Calculated properties

Calculations on V3PtB4 (space group Pmmm) with r2SCAN+SOC yield a unit-cell volume (8 atoms) of 75.06 Å³. Calculations on hexagonal CdCsBr$_3$ with PET-OMAD-S (machine-learned potential) yield a unit-cell volume (Z = 2) of 336.7 Å³.